Calculated properties

crystal	symmetry	system	method	remark	result
InGaN2	I-42d	temperature: 300	Boltzmann equation in r2SCAN+rVV10	-	mean lattice thermal conductivity in r2SCAN with dispersion forces at 300 K 64.5 W/(m K); lattice thermal conductivity in its worst direction at 300 K by the Boltzmann equation in r2SCAN 61.71 W/(m K); ratio of the best direction's lattice thermal conductivity to the worst's at 300 K by the Boltzmann equation in r2SCAN 1.07; mean width of the phonons, as a share of their frequency, at 300 K by the Boltzmann equation in r2SCAN 0.26 %; share of the lattice thermal conductivity that is tunnelling between modes at 300 K by the Boltzmann equation in r2SCAN 0.48 %
Zn3MnS4	I-42m	temperature: 300	Boltzmann equation in r2SCAN+rVV10	without scattering by spins	mean lattice thermal conductivity in r2SCAN with dispersion forces at 300 K 24.99 W/(m K); lattice thermal conductivity in its worst direction at 300 K by the Boltzmann equation in r2SCAN 24.38 W/(m K); ratio of the best direction's lattice thermal conductivity to the worst's at 300 K by the Boltzmann equation in r2SCAN 1.04
LiGaGe2P4	I-42m	temperature: 300	Boltzmann equation in r2SCAN+rVV10	-	mean lattice thermal conductivity in r2SCAN with dispersion forces at 300 K 31.0 W/(m K); lattice thermal conductivity in its worst direction at 300 K by the Boltzmann equation in r2SCAN 28.29 W/(m K); ratio of the best direction's lattice thermal conductivity to the worst's at 300 K by the Boltzmann equation in r2SCAN 1.14; mean width of the phonons, as a share of their frequency, at 300 K by the Boltzmann equation in r2SCAN 0.54 %; share of the lattice thermal conductivity that is tunnelling between modes at 300 K by the Boltzmann equation in r2SCAN 0.29 %
Cs8AuTl6In5	R-3c	temperature: 300	Boltzmann equation in r2SCAN+rVV10	-	mean lattice thermal conductivity in r2SCAN with dispersion forces at 300 K 0.21 W/(m K); lattice thermal conductivity in its worst direction at 300 K by the Boltzmann equation in r2SCAN 0.20 W/(m K); ratio of the best direction's lattice thermal conductivity to the worst's at 300 K by the Boltzmann equation in r2SCAN 1.06; mean width of the phonons, as a share of their frequency, at 300 K by the Boltzmann equation in r2SCAN 5.86 %; share of the lattice thermal conductivity that is tunnelling between modes at 300 K by the Boltzmann equation in r2SCAN 34.44 %
Tb4Mn3GeO14	R-3m	temperature: 300	Boltzmann equation in r2SCAN+rVV10	without scattering by spins	mean lattice thermal conductivity in r2SCAN with dispersion forces at 300 K 4.9 W/(m K)